Calculations on the (001) facet of orthorhombic Ba3Sr in Cmcm (3.4 Å film) with r2SCAN+SOC (remark: doubtful) yield a work function φ of 2.18 eV.

With optB88-vdW, we obtain for the (110) facet of tetragonal Ba4Mg5Y in P4/mmm (5.8 Å film) a work function φ of 1.31 eV.

With r²SCAN, we obtain for the (001) facet of tetragonal Sr2Au3InGe4 in P-4m2 (terminated by a half layer of Sr, with Au beneath) a work function φ of 2.02 eV.

With r²SCAN, we obtain for the (001) facet of orthorhombic Y6MgIn5 in Cmmm (MgIn2-terminated, with 3 Y beneath) a work function φ of 3.70 eV.

With r²SCAN, we obtain for the (103) facet of tetragonal YMnRuGe2 in I-4m2 (Mn-terminated, with Ge beneath) a work function φ of 3.86 eV.

Calculations on the (11-20) surface of TaP in P-6m2 with r²SCAN yield a work function φ of 4.21 eV.

Calculations on the (001) facet of orthorhombic CrAl2 in Pnma (Cr-terminated, with Al beneath) with r²SCAN yield a work function φ of 4.11 eV.

With r2SCAN+rVV10, we obtain for the (0001) surface of Bi8Se3 in R-3m (ending in Bi over Bi and Se) a work function φ of 4.52 eV.

With r²SCAN, we obtain for the (101) facet of tetragonal Sr2IrO4 in I4/mmm (terminated by a half layer of O, with Sr beneath) a work function φ of 2.61 eV.